DFT results

At the PBEsol+DMFT level, Co₃Ni₂AgIn₂ (space group R3m) (on the lattice of Pd3Ni2AgIn2) shows a γ of 188.88 mJ/(mol K²). According to DFT (r2SCAN), Sc₃ZrCu₂ (space group P4/mmm) has an E above hull of 31 meV per atom, an E_coh of 4.42 eV/atom, a DOS(EF) of 0.78 per eV per atom, a bare Sommerfeld coefficient of 10.98 mJ/(mol K²) and a crystal density of 5.08 g/cc. According to r2SCAN+rVV10, Rb₄Pa₃PuSe₈ (space group R3̄m) has an E above hull of 18 meV per atom, an E_coh of 4.70 eV/atom, a DOS(EF) of 0.42 per eV per atom, a bare Sommerfeld coefficient of 15.8 mJ/(mol K²), a crystal density of 6.41 g/cc and a spin-orbit-corrected formation energy per atom of -1.594 eV/atom. At the r2SCAN+rVV10 level, Cu2HgSiTe3S (space group Cm) shows a 50 K vibrational entropy of 59.2 J/(mol K), a 100 K vibrational entropy of 135.2 J/(mol K), a 200 K vibrational entropy of 244.0 J/(mol K), a 298 K vibrational entropy of 316.8 J/(mol K), a 600 K vibrational entropy of 451.2 J/(mol K) and a 1000 K vibrational entropy of 552.0 J/(mol K). According to r2SCAN+rVV10, Ca₃Ag₄Bi₄ (space group Immm) has an E above hull of 59 meV per atom, an E_coh of 3.15 eV/atom, a DOS(EF) of 0.22 per eV per atom, a bare Sommerfeld coefficient of 5.6 mJ/(mol K²), a crystal density of 8.02 g/cc and a spin-orbit-corrected formation energy per atom of -0.455 eV/atom. At the DFT (r2SCAN) level, ScFePd6 (space group P4/mmm) shows an E above hull of 13 meV per atom, an E_coh of 4.66 eV/atom, a DOS(EF) of 0.58 per eV per atom, a bare Sommerfeld coefficient of 10.96 mJ/(mol K²) and a crystal density of 10.2 g/cc. At the DFT (r2SCAN) level, LaTi₄S₈ (space group R3̄m) shows an E above hull of 13 meV per atom, an E_coh of 5.33 eV/atom, a DOS(EF) of 0.52 per eV per atom, a bare Sommerfeld coefficient of 15.9 mJ/(mol K²) and a crystal density of 3.45 g/cc. At the r2SCAN+rVV10 level, Sn5AsTe4 (space group I4/mmm) shows an E above hull of 45 meV per atom, an E_coh of 3.24 eV/atom, a DOS(EF) of 0.37 per eV per atom, a bare Sommerfeld coefficient of 8.8 mJ/(mol K²), a crystal density of 6.54 g/cc and a spin-orbit-corrected formation energy per atom of -0.190 eV/atom.